First-principles data

Ir$_4$Sc$_2$Mg$_2$B (I4/mmm, tetragonal), Cd dopant on a Mg site (CdMg), 1/8 substitution by r²SCAN → energy of substitution 0.92 eV
Al$_4$Cr$_4$V$_3$Nb (P-3m1, trigonal), double counting: fixed, bands: r2scan, kelvin: 600 by r2SCAN+DMFT at 600 K with a fixed double counting, paramagnetic → charge gap of the paramagnetic DMFT solution 0.0 eV, DMFT local moment μ$_{loc}$ (instantaneous) 2.66 μ_B
MgCo4Ga5 (P4/mmm) by r²SCAN → net magnetization 0.00 μB per atom
PtMnTi$_2$Sb$_2$ (R3m, rhombohedral) by r²SCAN → bulk resistivity times mean free path along the axis where the product is largest 59.4 ×10⁻¹⁶ Ω m², degree of spin polarization of the current -100 %
SrGeB$_2$O$_6$ (R-3, rhombohedral) by r²SCAN → incompressibility 132 GPa
Pm-3m BaMoO$_3$(100)/Fm-3m Au(100) interface, lattice match 2 by r2SCAN+rVV10 → ideal work of separation 1.46 J/m2, shortest nearest-neighbour distance across the interface 3.55 angstrom, work function difference (BaMoO$_3$ minus Au) -4.29 eV
Ti2CrIr (P4/mmm) by r²SCAN → Cr quadrupolar coupling magnitude 14.9 MHz, max. NQR freq. (Cr) 7.46 MHz
Ir$_2$VTi (Cmcm, orthorhombic) by r²SCAN → plasma frequency 2.84 eV, rms Fermi velocity ⟨v_F²⟩^(1/2) 2.86 ×10⁵ m/s, interconnect figure of merit ρλ 19.4 ×10⁻¹⁶ Ω m², minimum plasma frequency 2.66 eV, max. plasma freq. 3.04 eV, figure of merit ρλ along the optimal transport axis 17.3 ×10⁻¹⁶ Ω m²
Cs2LaBiSe4 (P2/m) by r2SCAN shifted to the HSE06 gap + spin-orbit coupling → computed onset energy in excess of the band gap E$_g$ 0.27 eV, E$_{onset}$ (direct absorption, α = 10/μm) 2.43 eV, α$_{dir}$(589 nm) 0.92 per μm, ideal PCE at 0.5 μm absorber thickness (direct transitions only) 17.4 %
a-HfO$_2$–crystalline MoPd interface, with 7 O/nm² at the interface by r2SCAN with HSE06 band edges (remark: a learned potential made the glass; doubtful) → Φ$_{Bp}$ 2.553 eV
Zn$_3$Cd$_2$S$_2$Se$_3$ (Imm2, orthorhombic), uniaxial strain ∥ [010]: -1.5% by r²SCAN → V/N 23.5 A^3/atom
Ag2CdO4 (I41/a), at 300 K by r²SCAN → 100 × F$_{cubic}$/F$_{harmonic}$ at classical thermal displacements 15, four-phonon percentage of the total scattering rate of heat-carrying phonons 9, Wigner coherence term as a percentage of total κ$_L$ 5
MgO, Cl dopant on an O site (ClO), at the defect's most favorable μ limit by r2SCAN with HSE06 band edges (remark: further charges may be stable) → E$_{form}$ at the VBM (q = +1) -1.49 eV, E$_{form}$ at the VBM (q = 0) 5.00 eV
GaAsP (P fraction 0.25)/SiGe (Ge fraction 0.875) heterostructure (substrate: Ge(110)) by HSE06 + spin-orbit coupling → valence-band offset (GaAs$_{0.75}$P$_{0.25}$ minus Si$_{0.125}$Ge$_{0.875}$) -0.575 eV, computed band gap E$_g$ of GaAs$_{0.75}$P$_{0.25}$ 1.472 eV, computed band gap E$_g$ of Si$_{0.125}$Ge$_{0.875}$ 0.767 eV
P-3m1 CaI2(0001) on Immm Li2PdO2(001) by r2SCAN+rVV10 with HSE06 band edges → valence-band offset (CaI$_2$ minus Li$_2$PdO$_2$) -1.67 eV, conduction-band offset (CaI$_2$ minus Li$_2$PdO$_2$) -0.642 eV
DyPS4 (I41/acd), S vacancy, site 32g at 0.09 0.11 0.0 by r2SCAN with HSE06 band edges (remark: further charges may be stable) → ZPL energy for electron capture by the +1 charge state 2.15 eV, relaxation energy E$_{rel}$ (electron capture, initial charge +1) 0.97 eV, average phonon energy for electron capture in charge state +1 39 meV, S (Huang–Rhys, lower bound) for e⁻ capture at q = +1 25.0, classical nonradiative multiphonon (NMP) barrier for electron capture in charge state +1 0.35 eV, luminescence band maximum for radiative capture of an electron by the defect with charge +1 1.18 eV
AlCu (Pm-3m, cubic) by r²SCAN → formation energy per atom -0.17 eV/atom; vs expt.: AlCu (C2/m): formation enthalpy -9.8 kcal/mol (298 K)
Mg$_3$BN$_3$ (P6$_3$/mmc, hexagonal), H interstitial ($\mathrm{H_{i}}$) by DD-RSH-CAM → transition level ε(−1/+1) measured from the VBM 3.05 eV, transition level ε(−1/+1) measured down from the CBM 0.49 eV
Ag$_3$Ba$_2$Ge (Pmm2, orthorhombic) by r²SCAN → unscreened Drude plasma frequency ħω_p 2.84 eV, lowest bare plasma energy over all polarisations 2.31 eV, lowest plasmon energy ħω_pl 7.96 eV, −Re(ε)/Im(ε) at a wavelength of 633 nm 0.26, total solar absorptance of an opaque surface 48 %, visible light transmission (VLT) through a 10 nm film 37 %
half-Heusler PtMgSb, (110) plane strained biaxially by +1% by WC → min. optical phonon freq. at Γ (imag. as negative) 135.8 cm^-1
amorphous Al3O3N, Ga on Al's site by HSE06 (remark: this method missed its lab check in oxides; a learned potential made the glass) → standard deviation over sites of the vertical charge transition level above the VBM, charge -1 to 0 0.96 eV, standard deviation over sites of the vertical charge transition level above the VBM, charge -2 to -1 0.45 eV
Mn$_2$Nb$_2$Si (C2/m, monoclinic), double counting: fixed, bands: pbesol, kelvin: 600 by PBEsol+DMFT at 600 K with a fixed double counting → percentage of magnetic-ion-derived states at the poorer edge of the DMFT gap E$_g$, reported as 0 if E$_g$ is zero or set by a wide band 0.00 %
Sr$_3$TeSe$_2$ (Immm, orthorhombic), free holes by r2SCAN + spin-orbit coupling → (PF/τ)_max (300 K) 4.6 ×10¹⁰ W/(m K² s), (PF/τ)_max (600 K) 15 ×10¹⁰ W/(m K² s), (PF/τ)_max (900 K) 26 ×10¹⁰ W/(m K² s)
Na2ZrCl6 (R-3), sheet, 2 layers by r2SCAN+D3(BJ)-ATM → surface electron affinity χ 4.26 eV